trigonal PbRu₂O₆ (P3̄1m) by SevenNet-l3i5 (machine-learned potential) -> volume of the unit cell 125.6 Å³, number of formula units Z 1
SrLuS2 (R-3m) by r2SCAN -> volume of the unit cell (hexagonal axes, 12 atoms) 272.5 Å³
cubic K₃PCl₆ (Fm3̄m) by r2SCAN -> volume of the unit cell 1197 Å³, number of atoms in the cell 40
monoclinic LaSc₃As₄Te₄ (Pm) by HSE06 -> volume of the unit cell 285.1 Å³, number of atoms in the cell 12
rhombohedral KSbO₃ (R3̄) by PBE -> volume of the unit cell (hexagonal axes, 30 atoms) 483.1 Å³
tetragonal NbTaGe (I4/mmm) by PBEsol -> volume of the unit cell (12 atoms) 203.6 Å³
monoclinic KLiCeO₃ (P2₁/m) by r2SCAN -> volume of the unit cell 193.9 Å³, number of formula units Z 2
cubic CoAg (Pm3̄m) by PET-OMat-S (machine-learned potential) -> volume of the unit cell 28.88 Å³, number of atoms in the cell 2, volume per atom 14.44 Å³